We ran DFT-r2SCAN on CsPdInF6 (F-43m) and found that its cell volume V is 631.4 Å³ and its number of formula units Z is 4.
When BaMgIn2Ga2 (P-3m1) is calculated with DFT-r2SCAN, the cell volume V (Z = 1) is 156.8 Å³.
When CdS2O3·2H2O (P21/c) is calculated with r2SCAN+rVV10, the cell volume V (48 atoms) is 544.3 Å³.
When Cr2ZnC (R-3m) is calculated with MACE-MPA-0 (machine-learned potential), the cell volume V (hexagonal axes, Z = 3) is 134.6 Å³ and the volume per atom is 11.22 Å³.